## orthorhombic CaSc₂O₄ (001)/tetragonal ScVO₄ (110)
r²SCAN+rVV10 with HSE06 band edges results
VBO (CaSc₂O₄ − ScVO₄): 0.476 eV
CBO (CaSc₂O₄ − ScVO₄): 1.53 eV

## orthorhombic Ga2 Hf1 Ta3 (Fmm2, No. 42)
r2SCAN results
ω_p,mid/ω_p,max (principal values): 0.58
flat-surface solar absorptance: 45 %
light transmittance τ_v of a layer of thickness 10 nm under daylight illumination: 22 %
−ε′/ε″ (633 nm): 0.00
R at 633 nm: 52 %
difference in %R between polarizations (λ = 633 nm): 4 points

## sillenite Bi₁₂SiO₂₀ (110)/tetragonal ZrO₂ (100)
r²SCAN+rVV10 with HSE06 band edges results
VBO (Bi₁₂SiO₂₀ − ZrO₂): 0.507 eV
CBO (Bi₁₂SiO₂₀ − ZrO₂): -1.81 eV

## tetragonal HfO₂ (101)/trigonal Ge₂Sb₂Te₅ (0001)
r²SCAN+rVV10 with HSE06 band edges results
VBO (HfO₂ − Ge₂Sb₂Te₅): -3.38 eV
CBO (HfO₂ − Ge₂Sb₂Te₅): 2.59 eV

## hexagonal N3 Sn1 Zr4 (P6₃/mmc, No. 194)
r2SCAN results
number of 4d electrons per zirconium atom in filled states: 2.7
centre of gravity of the occupied Zr 4d states with respect to the Fermi energy: -3.68 eV
number of 5s electrons per tin atom in filled states: 1.4
centre of gravity of the occupied Sn 5s states with respect to the Fermi energy: -7.99 eV
number of 5p electrons per tin atom in filled states: 2.7
centre of gravity of the occupied Sn 5p states with respect to the Fermi energy: -3.60 eV

## rhombohedral Na3 Pu3 S8 V1 (R-3m, No. 166)
r2SCAN results
spontaneous magnetization: 0.52 T
spin polarisation at the Fermi level: 100 %

## ZnCoF6 (R-3), (10-11) surface, ending in half a plane of Zn over F
r²SCAN+U results
surface energy σ: 0.6 J m⁻²

## BaTe2 (Pnma), electrons
HSE06 with spin–orbit coupling results
maximum PF/τ at 300 K: 11 ×10¹⁰ W/(m K² s)
maximum PF/τ at 600 K: 20 ×10¹⁰ W/(m K² s)
maximum PF/τ at 900 K: 27 ×10¹⁰ W/(m K² s)

## TlAg2AlS4 (I-4), (101) surface
r²SCAN+rVV10 results
surface energy σ: 0.5 J m⁻²

## ZnTe (P63mc)
r²SCAN with spin–orbit coupling results
Seebeck tensor component S_aa at 900 K without doping: -580 μV K⁻¹

## orthorhombic La4 O4 S3 (Amm2, No. 38)
r2SCAN results
root-mean-square displacement of lanthanum atoms along a at 298 K: 0.077 Å
root mean square displacement (RMSD) of La along the crystallographic b axis at 298 K: 0.070 Å
La c-axis RMS displacement at 298 K: 0.079 Å
root-mean-square displacement of oxygen atoms along a at 298 K: 0.083 Å
root mean square displacement (RMSD) of O along the crystallographic b axis at 298 K: 0.078 Å
O c-axis RMS displacement at 298 K: 0.097 Å

## tetragonal ZnSnAs₂ (110)/tetragonal AlGaAs₂ (100) [zincblende (110)]
r²SCAN+rVV10 with dielectric-dependent hybrid r²SCAN band edges results
remark: not checked against measurements
VBO (ZnSnAs₂ − AlGaAs₂): 0.44 eV
CBO (ZnSnAs₂ − AlGaAs₂): -0.79 eV

## BaCuAsF (P4/nmm)
r2SCAN results
nearest-neighbour Cu–As distance: 2.45 Å
nearest-neighbour Ba–F distance: 2.64 Å

## tetragonal Sc1 Si4 Ti1 Zr4 (P4/m, No. 83)
PBEsol results
density of states N(E) averaged over approximately E_F ± 0.2 eV: 0.983 states/eV per atom
Hill-averaged shear modulus G_H: 89.85 GPa
aggregate Young's modulus Y (VRH): 221.0 GPa
elastic tensor component C11: 252.2 GPa
elastic tensor component C12: 74.55 GPa
elastic tensor component C13: 94.21 GPa

## CaCd2C3N6 (C2/m)
r2SCAN results
volumetric mass density: 3.896 g/cm^3
nearest-neighbor distance averaged over all atoms: 1.523 Å
lattice parameter a: 6.218 Å
unit-cell parameter b: 10.76 Å
lattice parameter c: 5.326 Å
lattice angle β of the conventional cell: 112.9 degrees

## amorphous Si₉₅H₅ (mass density 2.381 g cm⁻³)
r²SCAN+rVV10 results
remark: a learned potential made the glass
harmonic phonon specific heat at 100 K: 0.295 J/g·K
harmonic phonon specific heat at 150 K: 0.458 J/g·K
harmonic phonon specific heat at 200 K: 0.583 J/g·K
harmonic phonon specific heat at 250 K: 0.670 J/g·K
harmonic phonon specific heat at 300 K: 0.730 J/g·K
harmonic phonon specific heat at 400 K: 0.803 J/g·K

## orthorhombic Cu1 O6 Pd1 Rh2 (Cmmm, No. 65)
r²SCAN+U results
number of 2p electrons per oxygen atom in filled states: 4.9
centre of gravity of the occupied O 2p states with respect to the Fermi energy: -4.33 eV

## monoclinic Cs1 I2 O6 Rb1 (Pm, No. 6)
r2SCAN results
number of 5p electrons per cesium atom in filled states: 6.0
centre of gravity of the occupied Cs 5p states with respect to the top of the valence band: -6.25 eV
number of 4p electrons per rubidium atom in filled states: 6.0
centre of gravity of the occupied Rb 4p states with respect to the top of the valence band: -9.01 eV
number of 5p electrons per iodine atom in filled states: 2.3
centre of gravity of the occupied I 5p states with respect to the top of the valence band: -4.97 eV

## tetragonal Ca1 Cu4 Zn4 (I4/m, No. 87), (100)-oriented surface, d_slab = 8.2 Å
HSE06 results
remark: doubtful: it includes the strain energy of another functional's geometry
surface energy σ: 0.6 J m⁻²

## orthorhombic Bi3 In1 Se6 (Cmc2₁, No. 36)
r²SCAN and r²SCAN+rVV10 results
electronic dielectric constant: 14.7
lattice contribution to the static dielectric constant: 116
RI: 3.84
linear birefringence: 0.247
normal-incidence reflectance below the band gap: 0.344
α_el: 55.9 Å³ per formula unit

## cubic Ga4 Nb3 Ni4 Ta1 (P-43m, No. 215)
SevenNet-l3i5 (machine-learned potential) results
bulk modulus B_0: 173 GPa

## monoclinic Cd5 Mg1 S6 (Cm, No. 8), -2.4% biaxial strain parallel to (010)
r2SCAN results
lowest zone-center optical phonon frequency (negative if imaginary): 40.79 1/cm
average ε_∞: 5.132
zero-frequency electronic refractive index (directional average): 2.265

## Se2S (P1)
r²SCAN+rVV10 results
C45: 1.3 GPa
C46: 1.0 GPa
C56: 2.1 GPa

## V4N3, (100) film, about 8 Å thick, with Nb for the outermost V
r2SCAN results
work function Φ: 3.9 eV

## rhombohedral Cd3 In2 Se6 (R3, No. 146)
an optimally tuned hybrid with spin-orbit coupling results
computed band gap: 2.0 eV

## cubic S1 Se3 Zn4 (P-43m, No. 215), migration of the zinc vacancy, ion charge: 2, path: the easiest
HSE06 on a learned potential's paths results
diffusion barrier: 1.15 eV

## PrMgPb (I4/mmm)
r2SCAN results
mean atomic volume: 29 Å³ per atom

## tetragonal Cl6 Cs2 Na1 Pu1 (I4/m, No. 87)
r²SCAN+rVV10 results
hull distance: 0.0 meV/atom
cohesive energy (E_coh): 3.85 eV atom⁻¹
volumetric mass density: 3.96 g/cm^3

## hexagonal Co3 Sc2 Sn1 (P6₃/mmc, No. 194)
r2SCAN results
magnetic moment at the Sc site: -0.35 Bohr magnetons
magnetic moment at the Co site: 1.71 Bohr magnetons

## KHg2F5 (Immm)
MS-PBEl results
mean atomic volume: 17 Å³ per atom

## Pm-3m RuAl(100) on F-43m InSb(100)
r²SCAN+rVV10 results
remark: this method failed a lab check: work of separation
separation work: 3.56 J m⁻²

## tetragonal In1 Mg4 Zn3 (P4/mmm, No. 123)
r2SCAN results
ħω_p: 8.51 eV
Fermi-surface rms average of v_F: 12.8 ×10⁵ m/s
resistivity–mean free path product (ρλ): 9.10 ×10⁻¹⁶ Ω m²
minimum plasma frequency: 8.45 eV
ω_p,max: 8.63 eV
product of resistivity and electron mean free path along the most favourable axis: 9.02 ×10⁻¹⁶ Ω m²